Computed values

w-BN (P63mc)
functional: DFT-PBEsol
computed electronic band gap: 5.02 eV
experiment: BN (phase not stated): band gap 6.4 eV (300 K, indirect)

cubic Al2CuAg (No. 225)
functional: DFT (r2SCAN)
DOS near EF (about ±0.2 eV): 0.357 states/eV per atom
⟨vF⟩: 8.804 10⁵ m/s
Drude plasma energy ħω_p averaged over directions: 7.312 eV
direction-averaged resistivity scaling figure of merit (ρ0λ): 9.442 10⁻¹⁶ Ω m²

D022 VAl3 (I4/mmm), at 12 GPa
functional: DFT (r2SCAN)
cell volume per atom: 13.4 Å^3/atom

tetragonal Ni3Ta (No. 139), in the unit cell of TaGa3
functional: DFT (r2SCAN)
DOS near EF (about ±0.2 eV): 0.514 states/eV per atom
⟨vF⟩: 3.636 10⁵ m/s
largest atomic spin magnetic moment: 0.079 μB

Mg2Pb3S4Se (Imm2), +2.25% shear strain between [001] and [100]
functional: BLYP+D3(BJ)
E(ε) − E(0): 1.704 meV atom⁻¹
shear stress: 0.971 GPa

rhombohedral BiAg2NaCl6 (No. 148)
functional: r2SCAN+rVV10
net magnetization: 0.00 μ_B/atom

trigonal BaSn2B2O6 (No. 147)
functional: DFT (r2SCAN)
cell volume per atom: 17.8 Å^3/atom

orthorhombic Hf2PbBaO6 (No. 44)
functional: a calculation of effective masses (r2SCAN on HSE06's structure, without spin-orbit coupling)
hole effective mass in the lightest direction: 0.97 m_e
effective hole mass mh* along the direction of largest mass: 2.86 m_e
separation ΔE between the top valence band and the next lower band at the hole band edge: 0.66 eV
smallest r2SCAN-calculated vertical energy difference between the electron band and the next band near the CB edge: 1.18 eV
closest approach in energy of the top valence band to the next lower band around the VBM: 0.10 eV

Cu2Hg(CN)4 (Pm)
functional: r2SCAN+rVV10
net magnetization: 0.00 μ_B/atom

orthorhombic Zn2NaRbP2 (No. 51), ion: Na, by: vacancy
functional: the learned potential PET-MAD (on structures that it relaxed and DFT didn't)
MLIP energy barrier for sodium migration via the vacancy mechanism: 0.46 eV

alpha-copper(I) gallium oxide
functional: PET-OMAD-S (machine-learned potential)
C44: 24.20 GPa
Poisson's ratio (Voigt–Reuss–Hill average): 0.346
longitudinal sound speed in the polycrystalline material: 6.131 km/s
shear sound speed (polycrystalline): 2.972 km/s
ΘD (elastic): 448.4 K

orthorhombic Ga2ZnAs3H3Se (No. 36)
functional: the Wannier-Mott model (on r2SCAN's masses and permittivity)
Wannier-Mott exciton binding energy: 0.025 eV
effective Bohr radius of the Mott-Wannier exciton: 40.1 angstrom